Computed values

r²SCAN predicts that Y3RuAl3Ge2 (space group P-62m) has a plasma frequency ωp of 1.65 eV, an RMS Fermi velocity of 2.80 ×10⁵ m/s, an interconnect figure of merit ρλ of 54.0 ×10⁻¹⁶ Ω m², a ħω_p,min of 1.36 eV, a max. plasma freq. of 2.12 eV and a resistivity × MFP along the best axis of 33.3 ×10⁻¹⁶ Ω m². r2SCAN+U predicts that FeVMoO7 (space group P-1) has a distance to the convex hull of 7 meV per atom and a theoretical density of 3.63 g/cm³. r²SCAN predicts that La3AuIn2 (space group P4/mmm) has a mean Bader basin volume V_Bader of La of 25.1 Å3, a mean Bader basin volume V_Bader of Au of 31.0 Å3 and a mean Bader basin volume V_Bader of In of 35.3 Å3. PBEsol+DMFT at 600 K with a fixed double counting, paramagnetic gives Nb2S (space group C2/m) a gap in the paramagnetic DMFT spectral function of 0.0 eV, a DMFT mass renormalization of 1.11, a linear specific-heat coefficient γ (DMFT, per f.u.) of 5.3 mJ/(mol K²), an equal-time local moment from DMFT of 1.713 Bohr magnetons and a DMFT local moment m_loc on long timescales of 0.10 Bohr magnetons. r²SCAN gives Ba7Nb(BO3)6 (space group R-3) (at 300 K) a 100 × F_cubic/F_harmonic at classical thermal displacements of 15, a four-phonon percentage of the total scattering rate of heat-carrying phonons of 13 and a tunnelling contribution as a percentage of thermal conductivity of 35. r2SCAN+rVV10 gives KSrBeCl5 (space group C2/c) a magnitude of e²qQ/h at the Sr site of 53.8 MHz, a highest zero-field quadrupole resonance frequency of the Sr nuclei of 8.84 MHz, an electric field gradient Vzz at Be of 0.024 ×10²¹ V/m², a Be quadrupolar asymmetry parameter ηQ of 0.40, a magnitude of e²qQ/h at the Be site of 0.030 MHz and a highest zero-field quadrupole resonance frequency of the Be nuclei of 0.016 MHz. r²SCAN gives Y2Zn3Ga5 (space group Ibam) a product of resistivity and electron mean free path along the least favourable axis of 28.4 ×10⁻¹⁶ Ω m². r²SCAN gives CaTiTeO6 (space group P-31c) (temp. 600 K) a 100 × F_cubic/F_harmonic at classical thermal displacements of 19, a four-phonon percentage of the total scattering rate of heat-carrying phonons of 8 and a tunnelling contribution as a percentage of thermal conductivity of 14.